According to AMSET without the carriers' screening of phonons (r2SCAN's bands fitted to HSE06's, with spin-orbit coupling), CuHg2AlTe4 (Pmn21) (temperature: 300, bands: hse06, carriers: electrons, doping: 19) has an AMSET-predicted Seebeck coefficient α at 300 K for 10¹⁹ cm⁻³ electron doping of -61 μV K⁻¹, an n-type PF_max at 300 K calculated with AMSET of 3.5 μW/(cm K²), an AMSET power factor at 300 K and optimal electron doping along the most favourable axis of 4.2 μW/(cm K²), an n-type power factor anisotropy at 300 K (AMSET, best-axis peak over worst-axis value at the same doping) of 1.3 and a zT_max (n-type, 300 K, assumed κ_lat) of 0.10.
At the AMSET without the carriers' screening of phonons (r2SCAN's bands fitted to HSE06's, with spin-orbit coupling) level, PoSe2 (P-3m1) (temperature: 300, bands: hse06, carriers: electrons, doping: 19) shows an AMSET-predicted Seebeck coefficient α at 300 K for 10¹⁹ cm⁻³ electron doping of -133 μV K⁻¹, an n-type PF_max at 300 K calculated with AMSET of 4.7 μW/(cm K²), an AMSET power factor at 300 K and optimal electron doping along the most favourable axis of 6.4 μW/(cm K²), an n-type power factor anisotropy at 300 K (AMSET, best-axis peak over worst-axis value at the same doping) of 4.6 and a zT_max (n-type, 300 K, assumed κ_lat) of 0.12.